First-principles data

scandium trialuminide (111) on TaN-ended ditantalum nitride (10−11) was studied in r2SCAN+rVV10, where its film–substrate separation equals 1.60 angstrom.
B2Ca2O5 in contact with 4H-SiC was studied in DFT (r2SCAN) (remark: a learned potential made the glass), where its dielectric layer mass density equals 2.37 g/cm^3 and its relative permittivity of the insulating film at optical frequencies equals 2.52.
Os3Sn7 [Im-3m, no. 229] was studied in DFT (r2SCAN), where its DOS(E_F) equals 0.56 per eV per atom.
Dy3Cu4Ge4 [Immm, no. 71] was studied in DFT (r2SCAN), where its electron–phonon coupling constant λ equals 0.18, its proportion of the total e-ph coupling strength λ carried by the three lowest-lying branches equals 18 %, its superconducting transition temperature neglecting 4f magnetic moments equals 0.00 K, its T_c (anisotropic gap, no 4f moments) equals 0.00 K, its phonon-enhanced Sommerfeld coefficient equals 5.3 mJ/(K² mol of formula units) and its density of states at the Fermi level for both spins equals 0.18 per eV per atom.
Within r2SCAN+rVV10, cubic titanium nitride (100) deposited on orthorhombic Pd2B(010) is found to have a W_sep of 1.56 J/m^2, a shortest film–substrate distance of 2.13 angstrom and a contact potential across the interface of -1.75 eV.
La3TiO4Cl5 [Pnma, no. 62] was studied in PET-OMat-S (machine-learned potential), where its volume per atom equals 20 Å³ per atom.
Within DFT (r2SCAN), CeNi5Sn [P6_3/mmc, no. 194] is found to have a mean Bader charge on cerium atoms of 1.41 e, a mean Bader charge on nickel atoms of -0.32 e and a mean Bader charge on tin atoms of 0.20 e.
Ba2MgAu3Ge4 [P-4m2] was studied in DFT (r2SCAN), where its formation energy from the elements equals -0.6 eV/atom.
Within r2SCAN+U, CaLaFeMoO6 [Pc, no. 7] is found to have a bulk modulus K of 179 GPa.
Within DFT (r2SCAN), Y2Bi2O7 [P2_1, no. 4] is found to have a bulk modulus K of 108 GPa.
Within DFT (r2SCAN), the (100) surface of Fe2TiAl [Fm-3m] (ending in TiAl over 2 Fe) is found to have a vacuum work function of 3.5 eV.
Within HSE06+D3(BJ), LiHSe [P-1] (on the lattice of InHSe) is found to have a lowest zone-center optical phonon frequency (negative if imaginary) of -104.5 1/cm.
Within r2SCAN+rVV10, La4SiPSe2 [P2/m, no. 10] is found to have a real part of the relative permittivity at 633 nm of 5.0 and an imaginary dielectric function ε_2(633 nm) of 5.5.
Within DFT (r2SCAN), the 155Gd Mössbauer spectrum of GdRhPt [Imma, no. 74] is found to have a Gd Mössbauer isomer shift with respect to a source in SmPd3 of 0.28 mm/s, a quadrupolar coupling constant at the Gd nucleus of -0.09 mm/s, an electric field gradient V_zz at Gd of -0.198 ×10²¹ V/m² and a (V_xx − V_yy)/V_zz at the Gd site of 0.82.
Holes in Li2Ga2GeS6 [Fdd2] was studied in r2SCAN + spin-orbit coupling, where its maximum PF/τ at 300 K equals 5.9 ×10¹⁰ W/(m K² s), its maximum PF/τ at 600 K equals 12 ×10¹⁰ W/(m K² s) and its maximum PF/τ at 900 K equals 16 ×10¹⁰ W/(m K² s).
Sc2MgN [Cmcm] was studied in DFT (r2SCAN), where its maximum ρλ over the transport axes equals 58.5 ×10⁻¹⁶ Ω m² and its transport spin polarisation equals 2 %.